Simulation summary

## lithium orthoantimonate (space group #218)
AM05 results
cell volume: 183.7 Å³
number of formula units Z: 2

## CoCu2 (space group #139)
vdW-DF-cx results
cell volume V: 67.06 Å³
number of formula units Z: 2
volume per atom: 11.18 Å³

## antifluorite dimagnesium stannide
LAK results
volume of the conventional unit cell (Z = 4): 318.5 Å³

## Cu2Ti3W (space group #123)
HISS results
unit cell volume: 90.09 Å³
number of formula units Z: 1

## Sn2PbSi5 (space group P-42m)
LDA results
conventional cell volume (8 atoms): 196.0 Å³

## CHf2N2V (space group #8)
PET-OMat-S (machine-learned potential) results
conventional cell volume (12 atoms): 135.0 Å³

## CaCo2O6Si (space group #6)
r2SCAN+U results
unit-cell volume (Z = 2): 183.6 Å³

## BaCaO6RaTe (space group #216)
PET-MAD-S 1.6 (machine-learned potential) results
unit-cell volume: 607.0 Å³
number of atoms in the cell: 40

## Bi2LaLi3 (space group #164)
LC-ωPBE results
unit cell volume: 142.1 Å³
number of formula units Z: 1
volume per atom: 23.69 Å³

## Ge2Se2SnTe (space group #36)
HSE06 results
unit cell volume (Z = 4): 686.2 Å³
volume per atom: 28.59 Å³

## Nb6NiW5 (space group #71)
r2SCAN results
unit-cell volume: 395.8 Å³
number of formula units Z: 2

## CaPbV2O6 (space group Amm2)
PBE+U results
unit cell volume (Z = 2): 268.4 Å³